[PET-OMat-S (machine-learned potential)] Mg4RhCu (I422): unit cell volume = 219.4 Å³, number of atoms in the cell = 12